DFT results

| compound | space group | functional | plasma frequency [eV] | rms Fermi velocity [×10⁵ m/s] | resistivity times mean free path [×10⁻¹⁶ Ω m²] | lowest plasma frequency [eV] | highest plasma frequency [eV] | resistivity times mean free path along best axis [×10⁻¹⁶ Ω m²] |
|---|---|---|---|---|---|---|---|---|
| Ba2Pt3AuSi4 | P-4m2 | r2SCAN meta-GGA | 4.29 | 5.45 | 15.3 | 2.52 | 4.94 | 11.4 |
| AuBa2Si3 | Fddd, no. 70 | r2SCAN meta-GGA | 0.73 | 1.94 | 199 | 0.63 | 0.79 | 169 |
| Al3Ga2Sr3 | P6_3/mmc, no. 194 | r2SCAN meta-GGA | 3.04 | 4.95 | 27.2 | 2.60 | 3.24 | 24.8 |
| Ir2NbHfCa | I-4m2, no. 119 | r2SCAN meta-GGA | 3.39 | 4.24 | 19.1 | 3.32 | 3.51 | 16.8 |